Simulation summary

formula  space group  case  theory  result
SrSnSeTe  Pmm2, #25  -  HSEsol  calculated direct gap E_g,dir 0.904 eV
BaMnNiP2  I-4m2, #119  +3% shear, axes [001] and [100]  rMS-RPBEl  DOS within ~0.2 eV of E_F 0.398 states/eV per atom
C6H10N3O6PZn  P-1  -  r2SCAN+rVV10  C11 52.8 GPa; C12 16.5 GPa; C13 19.9 GPa; C22 34.1 GPa; C23 13.5 GPa; C33 43.2 GPa
delafossite AgRhO2  R-3m  (01-12) surface, ending in O over AgRh, from the bulk band edges  HSE06  conduction band minimum below the vacuum level 3.6 eV